| formula | method | elastic tensor component C11 [GPa] | elastic tensor component C12 [GPa] | elastic tensor component C13 [GPa] | elastic tensor component C22 [GPa] | elastic tensor component C23 [GPa] | elastic tensor component C33 [GPa] |
|---|---|---|---|---|---|---|---|
| beta-MnTe2O5 | r2SCAN+U | 96.2 | 34.0 | 54.8 | 103 | 38.1 | 83.0 |